{"formula": "monoclinic NaTlS3", "sg": "Cm, no. 8", "xc": "r2SCAN+rVV10", "density [g/cm³]": 4.26, "energy above competing phases [meV/atom]": 53, "cohesive energy [eV/atom]": 3.05}
{"formula": "Pb3ZrO5", "sg": "P21/c", "xc": "r2SCAN+rVV10", "density [g/cm³]": 8.28, "energy above competing phases [meV/atom]": 51, "cohesive energy [eV/atom]": 5.35}
{"formula": "rhombohedral SbAgSe2", "sg": "R-3m, no. 166", "experimental value": "density 6.6 g/cm³ (rhombohedral)", "xc": "r2SCAN", "density [g/cm³]": 6.746, "mean distance to the nearest neighbour [Å]": 2.869, "lattice constant a [Å]": 4.099, "lattice constant c [Å]": 19.67, "mean distance from the Sb site to its 6 nearest neighbours [Å]": 2.898}
{"formula": "Bi4CrS7", "sg": "C2/m", "xc": "r2SCAN", "density [g/cm³]": 6.27}
{"formula": "orthorhombic Sr4Rh", "sg": "Cmce, no. 64", "xc": "r2SCAN+rVV10", "density [g/cm³]": 3.43, "energy above competing phases [meV/atom]": 8, "cohesive energy [eV/atom]": 2.85, "states at Fermi level [per eV per atom]": 0.69}
{"formula": "orthorhombic YWB4", "sg": "Pbam, no. 55", "xc": "r2SCAN+rVV10", "density [g/cm³]": 8.29, "energy above competing phases [meV/atom]": -44, "cohesive energy [eV/atom]": 6.97}
{"formula": "cubic MnCoIrSi", "sg": "F-43m, no. 216", "xc": "r2SCAN", "density [g/cm³]": 10.93, "cohesive energy [eV/atom]": 5.23, "states at Fermi level [per eV per atom]": 0.515}
{"formula": "a-Se0.81S0.14Ge0.05", "xc": "r2SCAN+rVV10", "remark": "a learned potential made the glass", "density [g/cm³]": 3.939, "Young's modulus [GPa]": 11.659, "mean coordination": 2.103, "mean bond length [Å]": 2.324, "formation energy [eV/atom]": 0.049}
{"formula": "tetragonal MoCo2Ti", "sg": "I4/mmm, no. 139", "xc": "PBEsol", "density [g/cm³]": 8.709, "mean distance to the nearest neighbour [Å]": 2.575, "lattice constant a [Å]": 3.772, "lattice constant c [Å]": 7.013, "mean distance from the Ti site to its 12 nearest neighbours [Å]": 2.606}
{"formula": "hexagonal Zr2N2Te", "sg": "P6_3/mmc, no. 194", "xc": "r2SCAN+rVV10", "density [g/cm³]": 6.76, "cohesive energy [eV/atom]": 6.52, "states at Fermi level [per eV per atom]": 0.091}
{"formula": "Zr2MoN3", "sg": "P-62m", "xc": "r2SCAN", "density [g/cm³]": 7.20, "energy above competing phases [meV/atom]": 84, "cohesive energy [eV/atom]": 6.65, "states at Fermi level [per eV per atom]": 0.29}
{"formula": "Zr0.59Ta0.34Ni0.07 metallic glass", "xc": "r2SCAN", "remark": "a learned potential made the glass", "density [g/cm³]": 9.58}
{"formula": "monoclinic KNaHfGeO5", "sg": "P2_1, no. 4", "xc": "r2SCAN+rVV10", "density [g/cm³]": 5.21, "energy above competing phases [meV/atom]": 23, "cohesive energy [eV/atom]": 5.61}
{"formula": "trigonal K3Rh2", "sg": "P3, no. 143", "xc": "r2SCAN", "density [g/cm³]": 2.16, "energy above competing phases [meV/atom]": 37, "cohesive energy [eV/atom]": 2.65, "states at Fermi level [per eV per atom]": 0.92}
{"formula": "tetragonal CrGeSbO6", "sg": "P-42_1m, no. 113", "xc": "r2SCAN+U", "density [g/cm³]": 6.07, "energy above competing phases [meV/atom]": 72}
{"formula": "monoclinic Sn5GeAs6", "sg": "Cm, no. 8", "xc": "r2SCAN+D3(BJ)", "density [g/cm³]": 5.680, "mean distance to the nearest neighbour [Å]": 2.597, "lattice constant a [Å]": 16.37, "lattice constant b [Å]": 4.018, "lattice constant c [Å]": 10.03, "β of the conventional cell [°]": 98.68}
{"formula": "LiAg2CeF6", "sg": "Fm-3m", "xc": "HSE06", "density [g/cm³]": 5.18, "energy above competing phases [meV/atom]": 191}
{"formula": "monoclinic ordered In0.5Ga0.5Te", "sg": "Cm, no. 8", "xc": "HSE06", "density [g/cm³]": 5.657, "mean distance to the nearest neighbour [Å]": 2.769, "lattice constant a [Å]": 6.895, "lattice constant b [Å]": 12.58, "lattice constant c [Å]": 6.861, "β of the conventional cell [°]": 119.8}
{"formula": "amorphous Ge35Sb32Te33", "xc": "r2SCAN+rVV10", "remark": "a learned potential made the glass", "density [g/cm³]": 5.733, "Young's modulus [GPa]": 31.761, "mean coordination": 3.123, "mean bond length [Å]": 2.733, "formation energy [eV/atom]": 0.092}
{"formula": "layered LiMoO2", "sg": "R-3m, no. 166", "xc": "r2SCANh", "density [g/cm³]": 6.37, "energy above competing phases [meV/atom]": 129}
{"formula": "trigonal LaCu3Sb2", "sg": "P-3m1, no. 164", "xc": "r2SCAN", "density [g/cm³]": 7.810, "mean distance to the nearest neighbour [Å]": 2.732, "lattice constant a [Å]": 4.363, "lattice constant c [Å]": 7.390, "mean distance from the Sb site to its 10 nearest neighbours [Å]": 2.932}
{"formula": "tetragonal HgZnSiSe4", "sg": "I-4, no. 82", "xc": "r2SCAN+rVV10", "density [g/cm³]": 5.70, "energy above competing phases [meV/atom]": 11, "cohesive energy [eV/atom]": 3.10}
{"formula": "InGa2AlO6", "sg": "Pna21", "xc": "r2SCAN", "density [g/cm³]": 5.80, "energy above competing phases [meV/atom]": 32, "cohesive energy [eV/atom]": 5.17}
{"formula": "cubic LiZrCoSi", "sg": "P-43m, no. 215", "xc": "r2SCAN", "density [g/cm³]": 5.717, "mean distance to the nearest neighbour [Å]": 2.566, "lattice constant a [Å]": 5.992}
{"formula": "TaCu2", "sg": "P6/mmm", "xc": "r2SCAN", "density [g/cm³]": 12.68, "energy above competing phases [meV/atom]": 33, "cohesive energy [eV/atom]": 5.20, "states at Fermi level [per eV per atom]": 0.30}
{"formula": "trigonal Sc9Al3O2", "sg": "P-3m1, no. 164", "xc": "r2SCAN", "density [g/cm³]": 3.36, "energy above competing phases [meV/atom]": 18, "cohesive energy [eV/atom]": 4.95, "states at Fermi level [per eV per atom]": 0.62}
{"formula": "Cr2SiOSe4", "sg": "R3m", "xc": "r2SCAN+rVV10", "density [g/cm³]": 4.54, "energy above competing phases [meV/atom]": 52, "cohesive energy [eV/atom]": 4.38}
{"formula": "tetragonal Ba2ZnGa", "sg": "P4/mmm, no. 123", "xc": "r2SCAN", "density [g/cm³]": 5.007, "mean distance to the nearest neighbour [Å]": 3.534, "lattice constant a [Å]": 5.804, "lattice constant c [Å]": 4.034, "mean distance from the Ga site to its 8 nearest neighbours [Å]": 3.534}
{"formula": "cubic Sr2GaGeO6", "sg": "Fm-3m, no. 225", "xc": "r2SCAN+rVV10", "density [g/cm³]": 6.04, "energy above competing phases [meV/atom]": 91, "cohesive energy [eV/atom]": 5.24, "states at Fermi level [per eV per atom]": 0.36}
{"formula": "amorphous indium tin zinc oxide (Sn/(In+Sn+Zn) = 0.31, Zn/(In+Sn+Zn) = 0.1)", "xc": "r2SCAN+rVV10", "remark": "a learned potential made the glass", "density [g/cm³]": 6.65}
{"formula": "a-Ge0.49Te0.32Sb0.19", "xc": "r2SCAN+rVV10", "remark": "a learned potential made the glass", "density [g/cm³]": 5.63}
{"formula": "a-Al0.54Si0.46O1.73", "xc": "r2SCAN+rVV10", "remark": "a learned potential made the glass", "density [g/cm³]": 2.67}